First-principles data

DFT-r2SCAN run on SnCuY (space group #186) finished: density = 6.98 g/cm³, cohesive energy = 4.43 eV/atom, states at Fermi level = 0.12 per eV per atom
r2SCAN+rVV10 run on amorphous zinc aluminum hafnium indium oxide (Zn₀.₄₆Al₀.₂₇Hf₀.₁₅In₀.₁₂O₁.₃₄₅) (remark: a learned potential made the glass) finished: density = 5.799 g/cm³, Young's modulus = 110.215 GPa, mean coordination of the cations = 4.684, mean bond length = 1.979 Å, formation energy = -2.455 eV/atom
DFT-r2SCAN run on Sr3Ga4O9 (space group P-1) finished: density = 4.70 g/cm³, energy above competing phases = -9 meV/atom, cohesive energy = 5.19 eV/atom
r2SCAN+U run on TiGe₂O₆ (space group #136) finished: density = 5.50 g/cm³, energy above competing phases = 29 meV/atom